When the strontium palladium copper silicide Sr₂Pd₃CuSi₄ (P-4m2) is calculated with r²SCAN, the distance to the convex hull is 47 meV atom⁻¹, the E_coh per atom is 4.47 eV per atom, the DOS(EF) is 0.42 per eV per atom, the γ_band is 9.8 mJ/(mol K²) and the crystallographic density Dx is 6.09 g/cm³.
We ran r²SCAN+U on the actinium nickel scandium oxide Ac₃Ni₂ScO₉ (P-3m1) and found that its distance to the convex hull is 25 meV atom⁻¹, its DOS(EF) is 0.05 per eV per atom, its γ_band is 1.8 mJ/(mol K²), its crystallographic density Dx is 8.79 g/cm³ and its SOC-corrected formation energy is -2.927 eV per atom.
We ran r²SCAN on the yttrium manganese ruthenium silicide Y₂MnRuSi₂ (P-4m2) and found that its distance to the convex hull is 7 meV atom⁻¹, its E_coh per atom is 5.29 eV per atom, its DOS(EF) is 0.38 per eV per atom, its γ_band is 5.34 mJ/(mol K²) and its crystallographic density Dx is 5.70 g/cm³.
We ran r²SCAN on the rubidium thallium copper fluoride Rb₂TlCuF₆ (Fm-3m) and found that its distance to the convex hull is 55 meV atom⁻¹, its E_coh per atom is 3.63 eV per atom, its DOS(EF) is 0.04 per eV per atom, its γ_band is 1.0 mJ/(mol K²), its crystallographic density Dx is 5.50 g/cm³ and its SOC-corrected formation energy is -2.335 eV per atom.
When SrIn6 (P4/nbm) is calculated with r²SCAN, the distance to the convex hull is 0.0 meV atom⁻¹, the E_coh per atom is 2.61 eV per atom, the DOS(EF) is 0.35 per eV per atom, the γ_band is 5.81 mJ/(mol K²) and the crystallographic density Dx is 6.50 g/cm³.
When the thulium iron phosphide Tm₂Fe₁₂P₇ (P-6) is calculated with r²SCAN, the distance to the convex hull is 25 meV atom⁻¹, the DOS(EF) is 0.52 per eV per atom, the γ_band is 25.8 mJ/(mol K²), the crystallographic density Dx is 7.84 g/cm³ and the net magnetic moment excluding 4f moments is 0.00 μB per formula unit.
We ran r²SCAN on the Hf-Ta-Mo compound HfTaMo (I4mm) and found that its distance to the convex hull is 79 meV atom⁻¹, its E_coh per atom is 6.70 eV per atom, its DOS(EF) is 1.23 per eV per atom, its γ_band is 8.67 mJ/(mol K²), its crystallographic density Dx is 13.74 g/cm³ and its SOC-corrected formation energy is -0.059 eV per atom.
When the strontium copper silicide Sr₃Cu₄Si₂ (C2/m) is calculated with r²SCAN, the distance to the convex hull is 45 meV atom⁻¹, the E_coh per atom is 3.63 eV per atom, the DOS(EF) is 0.39 per eV per atom, the γ_band is 8.19 mJ/(mol K²) and the crystallographic density Dx is 5.02 g/cm³.
We ran r²SCAN on the Mn-Pt-In compound Mn₃Pt₁₂In (P4/mmm) and found that its distance to the convex hull is 3 meV atom⁻¹, its E_coh per atom is 5.51 eV per atom, its DOS(EF) is 0.75 per eV per atom, its γ_band is 28.2 mJ/(mol K²), its crystallographic density Dx is 17.83 g/cm³ and its SOC-corrected formation energy is -0.466 eV per atom.
When the potassium palladium antimonide KPdSb₂ (R3m) is calculated with r²SCAN+rVV10, the distance to the convex hull is 51 meV atom⁻¹, the E_coh per atom is 3.19 eV per atom, the DOS(EF) is 0.27 per eV per atom, the γ_band is 2.56 mJ/(mol K²), the crystallographic density Dx is 5.64 g/cm³ and the SOC-corrected formation energy is -0.450 eV per atom.
When the yttrium cobalt nickel boride YCo₂NiB (P4/mmm) is calculated with r²SCAN, the distance to the convex hull is 117 meV atom⁻¹, the E_coh per atom is 5.15 eV per atom, the DOS(EF) is 0.16 per eV per atom, the γ_band is 1.85 mJ/(mol K²) and the crystallographic density Dx is 7.28 g/cm³.
When the Ti-Mn-Ga compound TiMnGa₄ (P4/mmm) is calculated with r²SCAN, the distance to the convex hull is 125 meV atom⁻¹, the E_coh per atom is 3.43 eV per atom, the DOS(EF) is 0.13 per eV per atom, the γ_band is 1.86 mJ/(mol K²) and the crystallographic density Dx is 6.10 g/cm³.
When I2 P1 Pa2 (P-3m1) is calculated with r²SCAN+rVV10, the distance to the convex hull is 5 meV atom⁻¹, the E_coh per atom is 5.21 eV per atom, the DOS(EF) is 0.58 per eV per atom, the γ_band is 6.85 mJ/(mol K²) and the crystallographic density Dx is 8.19 g/cm³.
We ran r²SCAN on the La-Rh-Sn compound La₆Rh₃Sn (P2₁/m) and found that its distance to the convex hull is 48 meV atom⁻¹, its E_coh per atom is 5.03 eV per atom, its DOS(EF) is 0.74 per eV per atom, its γ_band is 17.4 mJ/(mol K²), its crystallographic density Dx is 6.89 g/cm³ and its SOC-corrected formation energy is -0.709 eV per atom.
When Ca2PdSi2 (P4/mbm) is calculated with r²SCAN, the distance to the convex hull is 94 meV atom⁻¹, the E_coh per atom is 4.17 eV per atom, the DOS(EF) is 0.22 per eV per atom, the γ_band is 2.60 mJ/(mol K²) and the crystallographic density Dx is 3.98 g/cm³.
When ordered Hf₁.₅Zr₁.₅Al (R32) is calculated with r²SCAN, the distance to the convex hull is 99 meV atom⁻¹, the E_coh per atom is 5.62 eV per atom, the DOS(EF) is 0.90 per eV per atom, the γ_band is 8.52 mJ/(mol K²), the crystallographic density Dx is 8.58 g/cm³ and the SOC-corrected formation energy is -0.203 eV per atom.
When MnCu14Al (Amm2) is calculated with r²SCAN, the distance to the convex hull is 35 meV atom⁻¹, the E_coh per atom is 3.86 eV per atom, the DOS(EF) is 0.37 per eV per atom, the γ_band is 14.1 mJ/(mol K²) and the crystallographic density Dx is 8.52 g/cm³.
We ran r²SCAN on FePd2 (Immm) and found that its distance to the convex hull is 0.0 meV atom⁻¹, its E_coh per atom is 4.45 eV per atom, its DOS(EF) is 0.48 per eV per atom, its γ_band is 3.36 mJ/(mol K²) and its crystallographic density Dx is 10.46 g/cm³.
When the Cr-Mn-Rh compound CrMn₂Rh (P4/mmm) is calculated with r²SCAN, the distance to the convex hull is 7 meV atom⁻¹, the E_coh per atom is 4.18 eV per atom, the DOS(EF) is 0.29 per eV per atom, the γ_band is 2.76 mJ/(mol K²) and the crystallographic density Dx is 7.81 g/cm³.
We ran r²SCAN on the Sc-Ir-Ag compound Sc₆IrAg₅ (Immm) and found that its distance to the convex hull is 6 meV atom⁻¹, its E_coh per atom is 4.22 eV per atom, its DOS(EF) is 0.69 per eV per atom, its γ_band is 19.6 mJ/(mol K²), its crystallographic density Dx is 7.18 g/cm³ and its SOC-corrected formation energy is -0.424 eV per atom.
When As1 C2 Sn1 Ti4 (P-6m2) is calculated with r²SCAN, the distance to the convex hull is 20 meV atom⁻¹, the E_coh per atom is 5.93 eV per atom, the DOS(EF) is 0.29 per eV per atom, the γ_band is 5.52 mJ/(mol K²), the crystallographic density Dx is 6.03 g/cm³ and the SOC-corrected formation energy is -0.914 eV per atom.
When Sc6Zn2In (Immm) is calculated with r²SCAN, the distance to the convex hull is 58 meV atom⁻¹, the E_coh per atom is 3.58 eV per atom, the DOS(EF) is 0.74 per eV per atom, the γ_band is 15.75 mJ/(mol K²) and the crystallographic density Dx is 4.31 g/cm³.
We ran r²SCAN+rVV10 on the neodymium antimonide NdSb (P4/mmm) (remark: 4f levels left out) and found that its distance to the convex hull is 327 meV atom⁻¹, its DOS(EF) is 0.30 per eV per atom, its γ_band is 1.42 mJ/(mol K²), its crystallographic density Dx is 7.74 g/cm³ and its SOC-corrected formation energy is -1.117 eV per atom. Experimentally, NdSb (NaCl type, Fm-3m) has a formation enthalpy of -58.8 kcal/mol, or -1.27 eV/atom.
When Ba2Pt4Ge3As (P-4m2) is calculated with r²SCAN, the distance to the convex hull is 50 meV atom⁻¹, the E_coh per atom is 4.95 eV per atom, the DOS(EF) is 0.49 per eV per atom, the γ_band is 11.5 mJ/(mol K²), the crystallographic density Dx is 10.66 g/cm³ and the SOC-corrected formation energy is -0.798 eV per atom.
When the calcium iridium copper germanide Ca₂Ir₄CuGe₃ (P-4m2) is calculated with r²SCAN, the distance to the convex hull is 35 meV atom⁻¹, the E_coh per atom is 5.42 eV per atom, the DOS(EF) is 0.34 per eV per atom, the γ_band is 8.1 mJ/(mol K²), the crystallographic density Dx is 10.66 g/cm³ and the SOC-corrected formation energy is -0.577 eV per atom.
When the La-Ni-In compound La₂Ni₄In₅ (Fmmm) is calculated with r²SCAN, the distance to the convex hull is 131 meV atom⁻¹, the E_coh per atom is 3.81 eV per atom, the DOS(EF) is 0.66 per eV per atom, the γ_band is 17.1 mJ/(mol K²) and the crystallographic density Dx is 7.74 g/cm³.
When TaAu5 (P4/mmm) is calculated with r²SCAN, the distance to the convex hull is 4 meV atom⁻¹, the E_coh per atom is 4.23 eV per atom, the DOS(EF) is 0.45 per eV per atom, the γ_band is 6.36 mJ/(mol K²), the crystallographic density Dx is 18.45 g/cm³ and the SOC-corrected formation energy is -0.058 eV per atom.
We ran r²SCAN on the Ca-Au-Bi compound Ca₂Au₁₅Bi₂ (R-3m) and found that its distance to the convex hull is 38 meV atom⁻¹, its E_coh per atom is 3.41 eV per atom, its DOS(EF) is 0.32 per eV per atom, its γ_band is 14.4 mJ/(mol K²), its crystallographic density Dx is 14.58 g/cm³ and its SOC-corrected formation energy is -0.245 eV per atom.
When the Ta-V compound Ta₄V₃ (P6/mmm) is calculated with r²SCAN, the distance to the convex hull is 48 meV atom⁻¹, the E_coh per atom is 6.59 eV per atom, the DOS(EF) is 1.01 per eV per atom, the γ_band is 16.66 mJ/(mol K²), the crystallographic density Dx is 12.87 g/cm³ and the SOC-corrected formation energy is -0.051 eV per atom.
We ran r²SCAN on the strontium platinum phosphide Sr₃PtP₄ (Immm) and found that its distance to the convex hull is 48 meV atom⁻¹, its E_coh per atom is 4.19 eV per atom, its DOS(EF) is 0.18 per eV per atom, its γ_band is 3.28 mJ/(mol K²), its crystallographic density Dx is 4.95 g/cm³ and its SOC-corrected formation energy is -1.113 eV per atom.
When BaSrPtAg (F-43m) is calculated with r²SCAN, the distance to the convex hull is 105 meV atom⁻¹, the E_coh per atom is 3.60 eV per atom, the DOS(EF) is 0.55 per eV per atom, the γ_band is 5.20 mJ/(mol K²), the crystallographic density Dx is 7.70 g/cm³ and the SOC-corrected formation energy is -0.472 eV per atom.
When the Sc-Pd-Au compound ScPd₄Au₃ (I4/mmm) is calculated with r²SCAN, the distance to the convex hull is 9 meV atom⁻¹, the E_coh per atom is 4.35 eV per atom, the DOS(EF) is 0.26 per eV per atom, the γ_band is 4.96 mJ/(mol K²), the crystallographic density Dx is 13.54 g/cm³ and the SOC-corrected formation energy is -0.514 eV per atom.